First-principles data

With PBEsol+DMFT, we obtain for PdCuSbO (space group P4/nmm) a Sommerfeld coefficient γ of 5.936 mJ/(mol K²).
With r2SCAN, we obtain for Al$_{4}$GaRhY (space group P4/mmm) an energy above the hull (EAH) of 43 meV per atom, an E$_{coh}$ per atom of 4.50 eV atom⁻¹, a DOS(E$_{F}$) of 0.25 per eV per atom, a γ$_{bare}$ of 4.06 mJ/(mol K²) and a crystal density of 4.90 g cm⁻³.
Calculations on GdBaO (space group P4/nmm) with PET-OMat, harmonic, on a structure that the potential relaxed and DFT didn't yield a MLIP ratio of the top to the bottom of the first phonon gap (1 if gapless) of 1.32, a ZPE (MLIP) of 31.3 meV per atom and a vibrational contribution to the entropy at T = 298 K (ML potential) of 122.4 J/(mol K).
With r2SCAN, we obtain for Ga$_{4}$Rh$_{5}$Co (space group P4/mmm) an energy above the hull (EAH) of 35 meV per atom, an E$_{coh}$ per atom of 4.91 eV atom⁻¹, a DOS(E$_{F}$) of 0.23 per eV per atom, a γ$_{bare}$ of 5.5 mJ/(mol K²) and a crystal density of 10.55 g cm⁻³.
Calculations on AlGa$_{3}$P$_{4}$ (space group I$\bar{4}$2m) with r2SCAN yield an average atomic volume at 300 K of 20.48 Å³/atom, a ρ(300 K) of 3.65 g cm⁻³, a static-lattice bulk modulus of 88 GPa, a bulk modulus at 0 K of 87 GPa, a bulk modulus at 300 K of 86 GPa and a Cp at 300 K of 172.0 J/(mol K).
With r2SCAN+DMFT at 600 K with a fixed double counting, we obtain for NiErSi (space group Pnma) (remark: 4f levels left out) a magnetic-ion share of the DMFT DOS at the gap edge where that share is smaller (0 if gapless or if a wide band sets the gap) of 0.00 % and an electronic heat capacity coefficient by DMFT of 4.38 mJ/(mol K²).
Calculations on Al$_{3}$Ir$_{4}$Ta (space group P4/mmm) with r2SCAN yield an energy above the hull (EAH) of 0.0 meV per atom, an E$_{coh}$ per atom of 6.89 eV atom⁻¹, a DOS(E$_{F}$) of 0.21 per eV per atom, a γ$_{bare}$ of 3.92 mJ/(mol K²), a crystal density of 15.3 g cm⁻³ and an E$_{form}$ (SOC) of -0.960 eV atom⁻¹.
With r2SCAN, we obtain for TiMo2Cr2 (space group Cmcm) an energy above the hull (EAH) of 171 meV per atom, an E$_{coh}$ per atom of 4.50 eV atom⁻¹, a DOS(E$_{F}$) of 0.71 per eV per atom, a γ$_{bare}$ of 8.35 mJ/(mol K²) and a crystal density of 8.07 g cm⁻³.
With r2SCAN, we obtain for OsPb$_{2}$O$_{6}$ (space group P2$_{1}$/c) an energy above the hull (EAH) of 9 meV per atom, an E$_{coh}$ per atom of 4.55 eV atom⁻¹, a DOS(E$_{F}$) of 0.008 per eV per atom, a γ$_{bare}$ of 0.162 mJ/(mol K²), a crystal density of 8.30 g cm⁻³ and an E$_{form}$ (SOC) of -1.055 eV atom⁻¹.
With r2SCAN, we obtain for chalcopyrite CdGeP$_{2}$ a vibrational entropy at 50 K of 15.2 J/(mol K), a vibrational entropy at 100 K of 40.8 J/(mol K), a vibrational entropy at 200 K of 86.0 J/(mol K), a vibrational entropy at 298 K of 119.2 J/(mol K), a vibrational entropy at 600 K of 184.8 J/(mol K) and a vibrational entropy at 1000 K of 234.8 J/(mol K). Measurements on it find a standard entropy of 135.6 J/(mol K).
Calculations on Co$_{3}$La$_{2}$BaO$_{9}$ (space group Cm) with r2SCAN+U yield an energy above the hull (EAH) of 50 meV per atom, a DOS(E$_{F}$) of 0.07 per eV per atom, a γ$_{bare}$ of 2.6 mJ/(mol K²) and a crystal density of 6.94 g cm⁻³.
Calculations on AgTa$_{3}$ (space group Pm$\bar{3}$n) with PET-OMAD-S (machine-learned potential) yield a minimum optical phonon frequency ω$_{min}$ at the Γ point (imaginary modes negative) of 76.24 1/cm, an α$_{V}$/3 (300 K) of 8.914 ppm/K, an average Grüneisen parameter at 300 K of 2.138, a heat capacity at 300 K under constant pressure of 98.48 J/(mol K) and a S(298.15 K) of 162.04 J/(mol K).